PbMgSeTe (space group No. 160) by revPBE → volume of the unit cell (hexagonal axes) 345.4 Å³, number of formula units Z 3
TaNb<sub>2</sub>C<sub>3</sub> (tantalum niobium carbide) (space group No. 71) by DFT-PBEsol → unit-cell volume 132.5 Å³, number of atoms in the cell 12, volume per atom 11.04 Å³
NaCl-type CeN by DFT (LDA) → unit cell volume (8 atoms) 122.0 Å³, volume per atom 15.25 Å³
Mg2PtRhCu4 (space group I4/mmm) by DFT-HSE06 → cell volume V 218.4 Å³, number of formula units Z 2
Na<sub>2</sub>DyTcO<sub>6</sub> (sodium dysprosium technetium oxide) (space group No. 14) by DFT-r2SCAN → cell volume (20 atoms) 249.2 Å³
CsSbS<sub>2</sub> (space group No. 160) by PET-OMAD-S (machine-learned potential) → unit cell volume (hexagonal axes) 338.5 Å³, number of atoms in the cell 12
PbCdSSe (space group No. 160) by DFT-PBEsol → volume of the conventional unit cell (hexagonal axes) 367.9 Å³, number of atoms in the cell 12
RbIBr<sub>2</sub> (space group No. 166) by SevenNet-l3i5 (machine-learned potential) → volume of the conventional unit cell (hexagonal axes, Z = 3) 666.4 Å³
intermetallic Zr<sub>5</sub>In<sub>2</sub>Cd (space group No. 139) by PET-OMat-S (machine-learned potential) → conventional cell volume 357.0 Å³, number of formula units Z 2
intermetallic RbBa<sub>2</sub>Bi<sub>5</sub> (space group No. 36) by r²SCAN+rVV10 → cell volume 1274 Å³, number of formula units Z 4, volume per atom 39.81 Å³
2H-NbSe<sub>2</sub> by optB86b-vdW → unit cell volume 128.9 Å³, number of formula units Z 2
K<sub>2</sub>PdP<sub>2</sub> (potassium palladium phosphide) (space group No. 63) by DFT-r2SCAN → unit cell volume (20 atoms) 491.8 Å³